| Formula | Symmetry | Method | Ordinary-ray index of refraction at a wavelength of 589 nm | nc(589 nm) |
|---|---|---|---|---|
| SrThP2 (strontium thorium phosphide) | R-3m | r²SCAN+rVV10 shifted to the HSE06 gap | 3.48 | 3.04 |
| KSr(CO3)F (potassium strontium carbonate fluoride) | P-6m2 | r²SCAN shifted to the HSE06 gap | 1.55 | 1.45 |